According to PBEsol+SOC, orthorhombic LiLaSn$_2$ (#63) has an electron-phonon coupling strength of 0.38, a share of the total EPC constant due to the three lowest-frequency phonon branches of 35 %, a SC transition temperature (Tc) of 0.00 K, an anisotropic superconducting transition temperature of 0.13 K, a Sommerfeld constant γ including the electron-phonon factor (1 + λ) of 3.8 mJ/(K² mol of formula units) and a total density of states at E$_F$ (spin up + spin down) of 0.29 per eV per atom.

At the DFT (r2SCAN) level, rhombohedral CaNiSi$_2$ (#166) shows a theoretical E$_g$ of 0.00 eV.

According to HISS, TaAlCu4 (F-43m) (remark: without LO-TO splitting) has an ω$_{max}$(Γ) of 364 cm-1.

According to DFT (r2SCAN), tetragonal CaNi$_2$As$_2$ (#139) has a σ$_{abs}$/V for a small spherical nanoparticle in water at λ = 400–700 nm of 24 μm²/μm³ and a σ$_{abs}$/V for a small spherical nanoparticle in water at λ = 700–1350 nm of 8.2 μm²/μm³.

According to DFT-PBEsol, orthorhombic Mn$_5$Sn (#65) has a volume of 12.3 Å3/atom.

At the HSEsol level, chalcopyrite MgSiSb$_2$ shows a theoretical E$_g$ of 1.36 eV.

At the DD-RSH-CAM level, a F-for-S substitution (F$_{\mathrm{S}}$) in β-GaS shows a donor level (+/0) above E$_v$ of 1.48 eV, a donor level (+/0) below E$_c$ of 1.30 eV, an acceptor level (0/-) above E$_v$ of 1.67 eV and an acceptor level (0/-) below E$_c$ of 1.10 eV.

At the the Boltzmann equation for a metal (r²SCAN, scaled by Ziman's formula, with PBEsol's spin-orbit correction) level, tetragonal YTa$_2$Ga$_4$ (#139) shows an electrical resistivity due to phonon scattering at 77 K in the Ziman approximation, using r2SCAN with any correction for spin-orbit interaction of 6.05 μΩ·cm.

According to DFT (r2SCAN), NaYP2O7 (P2_1, No. 4) has a wavenumber of the highest-lying longitudinal polar phonon of 1242 cm-1.

At the r²SCAN shifted to the HSE06 gap level, tetragonal MgP$_4$ (#92) shows a theoretical energy difference ΔE (absorption onset minus band gap) of 0.02 eV, a direct absorption onset at α = 10 μm⁻¹ of 2.65 eV, an α$_{dir}$(589 nm) of 0.00 per μm and a theoretical maximum power conversion efficiency of a 0.5 μm thick solar cell from direct absorption of 19.0 %.

At the r²SCAN+rVV10 level, a Pt (100) contact to 1L-WSi$_2$N$_4$ shows an unrelaxed work of separation W$_{sep}$ of 0.576 J/m2, a vertical distance between the monolayer and the surface of 2.98 Å, a work function Φ of the contact of 5.79 eV and a vacuum level shift on adding the 2D layer of -1.06 eV.

At the DFT (r2SCAN) level, Y2ScIr2 (C2/m) shows an interband part of Im ε(ω) at a photon energy of 3 eV of 15 and an interband part of Im ε(ω) at a photon energy of 5 eV of 8.4.